Ti(SeO3)2 (P21/c), interstitial H, in the growth that favours it most by r²SCAN with HSE06 band edges → formation energy (charge +1, Fermi level at VBM) -1.93 eV, formation energy (charge 0, Fermi level at VBM) 1.45 eV, formation energy (charge -1, Fermi level at VBM) 5.00 eV
LiNbO3-type ZnGeO3 (R3c), F on O's site, in the growth that favours it most by r²SCAN with HSE06 band edges (remark: further charges may be stable) → formation energy (charge +1, Fermi level at VBM) -2.42 eV, formation energy (charge 0, Fermi level at VBM) 1.24 eV
tetragonal Al$_{2}$Ca$_{3}$O$_{6}$ (I4/mmm), calcium-site lithium, at (0, 0, 0.18), Wyckoff 4e, for the growth condition that minimizes the defect's E$_{f}$ by r²SCAN with HSE06 band edges (remark: further charges may be stable) → formation energy (charge 0, Fermi level at VBM) 1.74 eV, formation energy (charge -1, Fermi level at VBM) 2.34 eV
monoclinic CuYSe$_{2}$ (C2/m), yttrium-site vacancy, growth conditions giving the lowest defect formation energy by r²SCAN with HSE06 band edges → formation energy (charge +1, Fermi level at VBM) 2.74 eV, formation energy (charge -1, Fermi level at VBM) 3.32 eV, formation energy (charge -3, Fermi level at VBM) 3.93 eV
hexagonal ordered W$_{0.25}$Mo$_{0.75}$S$_{2}$ (P-6m2), sulfur-site vacancy, Wyckoff position 2h (1/3, 2/3, 0.44), at the chemical potential limit that most favours the defect by r²SCAN+rVV10 with HSE06 band edges → formation energy (charge 0, Fermi level at VBM) 1.77 eV, formation energy (charge -1, Fermi level at VBM) 2.71 eV
rock-salt PbTe (Fm-3m), tellurium self-interstitial, growth conditions giving the lowest defect formation energy by r²SCAN+rVV10 with HSE06 band edges (remark: further charges may be stable) → formation energy (charge 0, Fermi level at VBM) 2.23 eV, formation energy (charge -2, Fermi level at VBM) 4.69 eV
NiAs-type BaO (P6$_{3}$/mmc), oxygen-site carbon, growth conditions giving the lowest defect formation energy by r²SCAN with HSE06 band edges → formation energy (charge 0, Fermi level at VBM) 3.35 eV, formation energy (charge -1, Fermi level at VBM) 6.13 eV, formation energy (charge -2, Fermi level at VBM) 9.62 eV
titanite-type CaGe2O5 (C2/c), interstitial H, in the growth that favours it most by r²SCAN with HSE06 band edges → formation energy (charge +1, Fermi level at VBM) -2.02 eV, formation energy (charge -1, Fermi level at VBM) 6.29 eV
YScO3 (Pnma), interstitial Sc, in the growth that favours it most by r²SCAN with HSE06 band edges (remark: further charges may be stable) → formation energy (charge +3, Fermi level at VBM) -8.09 eV, formation energy (charge +2, Fermi level at VBM) -3.85 eV, formation energy (charge 0, Fermi level at VBM) 6.02 eV
monoclinic TeSeO$_{4}$ (Cc), oxygen-site sulfur, at (0.5, 0.25, 0.82) on Wyckoff site 4a, growth optimized to form this defect by r²SCAN with HSE06 band edges (remark: further charges may be stable) → formation energy (charge +3, Fermi level at VBM) 0.37 eV, formation energy (charge 0, Fermi level at VBM) 3.52 eV, formation energy (charge -1, Fermi level at VBM) 6.50 eV, formation energy (charge -2, Fermi level at VBM) 8.99 eV
orthorhombic SnTe (Pnma), tin-site magnesium, growth conditions giving the lowest defect formation energy by r²SCAN+rVV10 with HSE06 band edges → formation energy (charge 0, Fermi level at VBM) 0.74 eV, formation energy (charge -2, Fermi level at VBM) 2.62 eV
chalcopyrite GaCuTe$_{2}$, antisite gallium on the copper sublattice, growth conditions giving the lowest defect formation energy by r²SCAN+rVV10 with HSE06 band edges (remark: further charges may be stable) → formation energy (charge +2, Fermi level at VBM) 0.24 eV, formation energy (charge +1, Fermi level at VBM) 1.12 eV, formation energy (charge 0, Fermi level at VBM) 1.61 eV
rhombohedral TiSrO$_{3}$ (R-3c), strontium-site europium, growth conditions giving the lowest defect formation energy by r²SCAN with HSE06 band edges (remark: By its imaginary polar vibration the perfect crystal would distort at 0 K, and these numbers are for the undistorted form) → formation energy (charge +2, Fermi level at VBM) -2.19 eV, formation energy (charge +1, Fermi level at VBM) -2.26 eV, formation energy (charge 0, Fermi level at VBM) -0.05 eV, formation energy (charge -1, Fermi level at VBM) 3.69 eV
rutile TiO$_{2}$, titanium-site platinum, growth conditions giving the lowest defect formation energy by r²SCAN with HSE06 band edges → formation energy (charge +1, Fermi level at VBM) -0.32 eV, formation energy (charge 0, Fermi level at VBM) 0.47 eV, formation energy (charge -1, Fermi level at VBM) 3.17 eV, formation energy (charge -2, Fermi level at VBM) 6.04 eV
ilmenite-type ZnSnO3 (R-3), interstitial H, in the growth that favours it most by r²SCAN with HSE06 band edges → formation energy (charge +1, Fermi level at VBM) -2.02 eV, formation energy (charge 0, Fermi level at VBM) 1.31 eV
orthorhombic Sn$_{2}$MgO$_{3}$ (Pnma), antisite magnesium on the tin sublattice, growth environment most conducive to this defect, lattice site 4c (0.27, 0.25, 0.5) by r²SCAN with HSE06 band edges (remark: further charges may be stable) → formation energy (charge 0, Fermi level at VBM) 1.04 eV, formation energy (charge -1, Fermi level at VBM) 2.40 eV, formation energy (charge -2, Fermi level at VBM) 3.70 eV
orthorhombic AlLiK$_{2}$P$_{2}$ (Ibam), potassium-site vacancy, growth conditions giving the lowest defect formation energy by r²SCAN with HSE06 band edges (remark: further charges may be stable) → formation energy (charge -1, Fermi level at VBM) 1.36 eV
monoclinic SrSi$_{7}$N$_{10}$ (Pc), strontium-site vacancy, growth conditions giving the lowest defect formation energy by r²SCAN with HSE06 band edges → formation energy (charge +1, Fermi level at VBM) 5.70 eV, formation energy (charge -1, Fermi level at VBM) 6.16 eV, formation energy (charge -2, Fermi level at VBM) 7.88 eV
KSrF3 (Pmmn), Sr vacancy, in the growth that favours it most by r²SCAN with HSE06 band edges (remark: By its imaginary polar vibration the perfect crystal would distort at 0 K, and these numbers are for the undistorted form) → formation energy (charge 0, Fermi level at VBM) 2.85 eV, formation energy (charge -1, Fermi level at VBM) 4.22 eV, formation energy (charge -2, Fermi level at VBM) 5.86 eV
diamond cubic Si (Fd-3m), F on Si's site, in the growth that favours it most by r²SCAN with HSE06 band edges → formation energy (charge +1, Fermi level at VBM) 3.40 eV, formation energy (charge 0, Fermi level at VBM) 3.98 eV, formation energy (charge -1, Fermi level at VBM) 5.05 eV, formation energy (charge -2, Fermi level at VBM) 6.34 eV, formation energy (charge -3, Fermi level at VBM) 7.91 eV
orthorhombic ZnSeO$_{3}$ (Pnma), oxygen-site nitrogen, position 8d, fractional coordinates 0.19, 0.08, 0.37, growth limit with the lowest E$_{form}$ for this defect by r²SCAN with HSE06 band edges → formation energy (charge +3, Fermi level at VBM) 1.27 eV, formation energy (charge +2, Fermi level at VBM) 2.14 eV, formation energy (charge 0, Fermi level at VBM) 3.91 eV, formation energy (charge -1, Fermi level at VBM) 5.63 eV
monoclinic Ca$_{6}$K$_{2}$Si$_{4}$O$_{15}$ (P2/c), oxygen-site fluorine, Wyckoff site 4g, x = 0.29, y = 0.49, z = 0.99, growth conditions minimizing the defect's E$_{form}$ by r²SCAN with HSE06 band edges → formation energy (charge +1, Fermi level at VBM) -2.87 eV, formation energy (charge 0, Fermi level at VBM) 2.86 eV, formation energy (charge -1, Fermi level at VBM) 8.12 eV
monoclinic TaRbO$_{3}$ (C2/m), oxygen-site chlorine, most favourable growth environment for this defect, position 4i, (x, y, z) = (0.33, 0, 0.91) by r²SCAN with HSE06 band edges → formation energy (charge +1, Fermi level at VBM) -2.58 eV, formation energy (charge 0, Fermi level at VBM) 1.67 eV, formation energy (charge -1, Fermi level at VBM) 6.69 eV
Sn2P2Se6 (P21/c), Se vacancy, site 4e at 0.1 0.19 0.94, in the growth that favours it most by r²SCAN+rVV10 with HSE06 band edges → formation energy (charge +2, Fermi level at VBM) 0.26 eV, formation energy (charge +1, Fermi level at VBM) 0.69 eV, formation energy (charge 0, Fermi level at VBM) 0.52 eV, formation energy (charge -1, Fermi level at VBM) 2.17 eV, formation energy (charge -2, Fermi level at VBM) 3.28 eV